First-principles data

At the r2SCAN level, SrMnGa₂Ge in P4/mmm, No. 123 shows a largest sphere-integrated spin magnetisation of 2.42 μB. According to HSE06, GeVO(PO₄) in P1̄, No. 2 has a calculated bandgap energy of 2.96 eV. According to r2SCAN, Sc3Co2In4 in P-6 has an enthalpy of formation of -0.40 eV per atom. According to r²SCAN+U, CaMn2(P2O7)2 in P1 has an electron effective mass along the b axis of 2.0 m0 and a me* at 2° from the (100) plane normal of 32 m0. At the r2SCAN level, PtU2S4 in Fdd2 shows an occupied S 3p band center relative to the valence band maximum of -3.54 eV. According to r2SCAN, ZrPtAgIn in F-43m has a colour parameter L* of 73, a CIELAB a* (+ red, − green) of 0.00, a color parameter b* of -2 and a CIELAB chroma of 2. At the r²SCAN+rVV10 level, Mo₂TeSe₃ in P3m1, No. 156 (T/K = 600) shows a frequency below which phonons contribute 50% of κL of 61 cm-1 and a frequency below which phonons contribute 90% of κL of 120 cm-1. At the LDA level, ZrCo₂Si₂ in I4/mmm, No. 139 shows a DOS within ~0.4 eV of EF of 0.581 states/eV per atom. According to r2SCAN, BiTiSe₂ in C2/c, No. 15 has an average volume per atom of 24.9 A^3/atom. According to PBEsol, InSnP in I4mm, No. 107 has a bulk modulus B of 47 GPa. At the r2SCAN level, CrTiN in P4/nmm, No. 129 shows a 3d orbital population per Cr atom (occupied states) of 5.0, a DOS-weighted average of E − EF over occupied Cr 3d states of -2.58 eV, a 3d orbital population per Ti atom (occupied states) of 2.5, a DOS-weighted average of E − EF over occupied Ti 3d states of -3.74 eV, a 2p orbital population per N atom (occupied states) of 4.2 and a DOS-weighted average of E − EF over occupied N 2p states of -5.79 eV. At the r²SCAN with HSE06 band edges level, the N(O) defect in Sr₂CaO₃ in P3̄m1, No. 164 (Wyckoff position 2d (1/3, 2/3, 0.85)) shows an E(0/−1) - E_VBM of 2.54 eV and an E_CBM - E(0/−1) of 2.33 eV.